Computed values

With r²SCAN, we obtain for Lu5Ga3O in #140 a resistivity times mean free path along worst axis of 153 ×10⁻¹⁶ Ω m².